DFT results

| formula | symmetry | functional | result |
|---|---|---|---|
| Sr2Mg3O5 | Immm | SevenNet-0 (machine-learned potential) | unit cell volume (Z = 2) 266.9 Å³ |
| Mg3ZnSTe3 | R3m | PET-OMAD-S (machine-learned potential) | unit cell volume (hexagonal axes) 697.2 Å³; number of formula units Z 3 |
| CrCo2Al | Fm-3m | PET-OMat-S (machine-learned potential) | unit cell volume 185.7 Å³; number of formula units Z 4 |
| Mg2CdZn2Se5 | Imm2 | vdW-DF-C09 | cell volume 511.1 Å³; number of atoms in the cell 20; volume per atom 25.56 Å³ |
| PaUSbN2 | I4mm | DFT-r2SCAN | unit cell volume (Z = 2) 192.5 Å³ |
| Y2MnGe4O12 | Cmme | r2SCAN+U | unit cell volume 981.9 Å³; number of formula units Z 4 |
| Ga3AlN2As2 | Cm | DFT-PBE | unit cell volume 280.7 Å³; number of formula units Z 2 |
| RbAlHf2S6 | P4/mmm | DFT (LDA) | volume of the conventional unit cell 239.5 Å³; number of formula units Z 1 |